Computed values

According to r2SCAN+U+rVV10, Rb2WI2Br4 (No. 139) has a cell volume V of 631.8 Å³ and a number of atoms in the cell of 18.

According to r2SCAN, RbPN2 (I-42d) has a unit cell volume of 209.4 Å³ and a number of formula units Z of 4.

At the r2SCAN level, PbHgS2 (C2/m) shows a unit-cell volume (16 atoms) of 380.9 Å³.

According to PBEsol, CaMgPH (No. 166) has a unit cell volume (hexagonal axes) of 433.9 Å³ and a number of formula units Z of 6.